According to r²SCAN+rVV10, orthorhombic Ag3 As1 Se4 (#31) has an E_above_hull of 39 meV per atom, an atomisation energy per atom of 3.01 eV per atom and a crystallographic density Dx of 6.03 g/cm3.

According to r²SCAN+rVV10, Cs3Pr2NdSe6 (C2/m) (remark: 4f levels left out) has an E_above_hull of 2 meV per atom and a crystallographic density Dx of 5.20 g/cm3.

According to r2SCAN, YCuSe2 (P21/c) has an E_above_hull of 15 meV per atom, an atomisation energy per atom of 4.69 eV per atom and a crystallographic density Dx of 6.09 g/cm3. Measurements on YCuSe2 (trigonal, P-3) find a density of 5.57 g/cm³ (X-ray).

According to r²SCAN+rVV10, rhombohedral Rb3 Se8 Ti1 Y3 (#166) has an E_above_hull of 45 meV per atom, an atomisation energy per atom of 4.65 eV per atom and a crystallographic density Dx of 4.34 g/cm3.

According to r²SCAN+rVV10, triclinic C8H7CoNO5 (#2) has an E_above_hull of 143 meV per atom, an atomisation energy per atom of 5.19 eV per atom and a crystallographic density Dx of 2.11 g/cm3.

According to r2SCAN, trigonal Cd1 F9 Hg2 K3 (#164) has an E_above_hull of 47 meV per atom, an atomisation energy per atom of 3.14 eV per atom, a crystallographic density Dx of 4.95 g/cm3 and a formation enthalpy with spin-orbit coupling of -2.298 eV per atom.

At the r2SCAN level, cubic Cd1 Cs4 O12 U3 (#229) shows an E_above_hull of 30 meV per atom, an atomisation energy per atom of 5.47 eV per atom, a crystallographic density Dx of 7.59 g/cm3 and a formation enthalpy with spin-orbit coupling of -2.792 eV per atom.

According to r²SCAN+U, trigonal F6 Ni1 Si1 (#163) has an E_above_hull of 20 meV per atom and a crystallographic density Dx of 4.03 g/cm3.

At the r2SCAN level, monoclinic F5 Sc1 Sn1 (#15) shows an E_above_hull of 35 meV per atom, an atomisation energy per atom of 5.10 eV per atom, a crystallographic density Dx of 3.81 g/cm3 and a formation enthalpy with spin-orbit coupling of -3.423 eV per atom.

According to r²SCAN+rVV10, OsBr2Cl6 (P21/c) has an E_above_hull of 52 meV per atom, an atomisation energy per atom of 2.59 eV per atom, a crystallographic density Dx of 3.76 g/cm3 and a formation enthalpy with spin-orbit coupling of -0.431 eV per atom.

According to r2SCAN, orthorhombic Ag1 Bi2 S5 Sc1 (#36) has an E_above_hull of 68 meV per atom, an atomisation energy per atom of 3.72 eV per atom, a crystallographic density Dx of 5.66 g/cm3 and a formation enthalpy with spin-orbit coupling of -0.738 eV per atom.

At the r²SCAN+rVV10 level, Na2NpPuCl8 (P2/m) shows an E_above_hull of 75 meV per atom, an atomisation energy per atom of 4.10 eV per atom and a crystallographic density Dx of 3.98 g/cm3.

According to r²SCAN+rVV10, monoclinic Cs3 Se6 U1 Y2 (#12) has an E_above_hull of 3 meV per atom, an atomisation energy per atom of 4.67 eV per atom, a crystallographic density Dx of 5.44 g/cm3 and a formation enthalpy with spin-orbit coupling of -1.891 eV per atom.

At the r²SCAN+rVV10 level, Rb2LiPuCl6 (Fm-3m) shows an E_above_hull of 38 meV per atom, an atomisation energy per atom of 3.85 eV per atom, a crystallographic density Dx of 3.76 g/cm3 and a formation enthalpy with spin-orbit coupling of -2.351 eV per atom.

According to r²SCAN+rVV10, triclinic Ag2 Br8 K1 Nb1 (#2) has an E_above_hull of 61 meV per atom, an atomisation energy per atom of 3.08 eV per atom and a crystallographic density Dx of 4.50 g/cm3.

At the r2SCAN level, monoclinic Ce1 Cl1 H2 S2 (#11) shows an E_above_hull of 0.0 meV per atom, an atomisation energy per atom of 4.01 eV per atom and a crystallographic density Dx of 3.48 g/cm3.

At the r²SCAN+U level, FeV(P2O7)2 (P1) shows an E_above_hull of 27 meV per atom and a crystallographic density Dx of 2.95 g/cm3.

At the r²SCAN+U level, rhombohedral I1 Na1 Ni2 O6 (#146) shows an E_above_hull of 0.0 meV per atom, a crystallographic density Dx of 5.42 g/cm3 and a formation enthalpy with spin-orbit coupling of -1.041 eV per atom.

According to r2SCAN, monoclinic B2 Ca1 F8 (#15) has an E_above_hull of 34 meV per atom, an atomisation energy per atom of 5.38 eV per atom and a crystallographic density Dx of 2.10 g/cm3.

At the r2SCAN level, cubic C3 Gd2 O9 (#199) shows an E_above_hull of 0.0 meV per atom, an atomisation energy per atom of 6.43 eV per atom and a crystallographic density Dx of 4.18 g/cm3.

According to r²SCAN+U, LiBiCu2O4 (P4/nmm) has an E_above_hull of 14 meV per atom, a crystallographic density Dx of 6.72 g/cm3 and a formation enthalpy with spin-orbit coupling of -1.191 eV per atom.

At the r²SCAN+rVV10 level, orthorhombic Br4 In1 Sn1 Tl1 (#63) shows an E_above_hull of 123 meV per atom, an atomisation energy per atom of 2.80 eV per atom, a crystallographic density Dx of 4.76 g/cm3 and a formation enthalpy with spin-orbit coupling of -0.708 eV per atom.

At the r²SCAN+rVV10 level, monoclinic C17H10N4O5 (#15) shows an E_above_hull of 240 meV per atom, an atomisation energy per atom of 5.45 eV per atom and a crystallographic density Dx of 1.79 g/cm3.

At the r²SCAN+U+rVV10 level, KMgMnCl6 (C2/c) shows an E_above_hull of 35 meV per atom and a crystallographic density Dx of 2.33 g/cm3.